| Crystal | Symmetry | Functional | Result |
|---|---|---|---|
| Ca1 Cu1 S2 | P4/mmm | DFT (PBEsol) | unit cell volume 76.69 Å³; number of formula units Z 1 |
| Mo1 Ru1 V14 | P4/mmm | r2SCAN meta-GGA | unit cell volume (Z = 1) 214.1 Å³ |
| α-Y | - | HSE06+D3 | unit cell volume 63.50 Å³; number of atoms in the cell 2 |
| Ag1 Li4 O3 | P-4m2 | r2SCAN meta-GGA | unit cell volume 154.4 Å³; number of formula units Z 2 |